| Compound | Symmetry | Method | Optical dielectric constant (real part, 633 nm) | Imaginary part of the dielectric function at 633 nm |
|---|---|---|---|---|
| Sc₃TeS | P2₁/m, #11 | r2SCAN meta-GGA | -1.3 | 12 |
| Ir₂Al₈Ge | C2/m, #12 | r2SCAN meta-GGA | 16 | 28 |
| BaMgCu₂ | P6₃/mmc, #194 | r2SCAN meta-GGA | -9.2 | 8.8 |
| RhZn₃ | P6₃/mmc, #194 | r2SCAN meta-GGA | -5.3 | 13 |
| Y4NSeS2 | P2/m | r2SCAN meta-GGA | -3.4 | 7.3 |
| BaInAl | Pnma, #62 | r2SCAN meta-GGA | 4.4 | 30 |
| La₃Cu₂Zn | Cmmm, #65 | r2SCAN meta-GGA | -2.3 | 18 |
| Ca₃Pa₂ZrN₆ | C2/m, #12 | r2SCAN meta-GGA | 4.7 | 1.7 |
| SrAuSb | P6₃/mmc, #194 | r²SCAN+rVV10 | 18 | 24 |
| Ba3Al2 | Cmmm | r2SCAN meta-GGA | -2.3 | 11 |
| ScSbTe | I4/mmm, #139 | r²SCAN+rVV10 | 3.7 | 16 |
| MgIr₆P₄ | P6̄m2, #187 | r2SCAN meta-GGA | 14 | 12 |
| Ca2Ir2Sb | C2/c | r2SCAN meta-GGA | 4.8 | 14 |
| ZrBi | P4/nmm, #129 | r²SCAN+rVV10 | 8.4 | 23 |
| LaPd3Zn2 | P6/mmm | r2SCAN meta-GGA | -4.1 | 16 |
| Mg₄Zn₂In₅ | P2/m, #10 | r2SCAN meta-GGA | -33 | 15 |
| Y3Mg3Rh2Ag | P-62m | r2SCAN meta-GGA | -5.0 | 19 |
| ErTl₃ | Pm3̄m, #221 | r2SCAN meta-GGA | -21 | 17 |
| Sc₃MnRh₄ | R3̄m, #166 | r2SCAN meta-GGA | -5.4 | 15 |
| Zr₃Fe₂Ir | P4/mmm, #123 | r2SCAN meta-GGA | 0.74 | 22 |
| AuTaTe₅ | Cmcm, #63 | r²SCAN+rVV10 | -0.02 | 15 |
| Pr₂WC₂ | P4₂/mnm, #136 | r2SCAN meta-GGA | 2.3 | 16 |
| LaRh₂Al₅ | Immm, #71 | r2SCAN meta-GGA | -3.6 | 15 |
| In₄GaBi | Immm, #71 | r2SCAN meta-GGA | -33 | 28 |
| ScMg6Ag | P-6m2 | r2SCAN meta-GGA | -15 | 17 |
| Sr2MgAg3 | Fmmm | r2SCAN meta-GGA | -12 | 11 |
| Zr₂SbSe₆ | C2/m, #12 | r²SCAN+rVV10 | 5.2 | 7.2 |
| CaNiAl₄ | Pmma, #51 | r2SCAN meta-GGA | 3.2 | 40 |
| AuIn₆Bi₂ | P2/m, #10 | r²SCAN+rVV10 | -15 | 32 |
| MgSiB | R3m, #160 | r2SCAN meta-GGA | 4.4 | 6.1 |
| BaPd₂Si | R3̄m, #166 | r2SCAN meta-GGA | -2.5 | 11 |
| Ca₄Sn₅Ge₂ | P2/m, #10 | r2SCAN meta-GGA | -7.6 | 16 |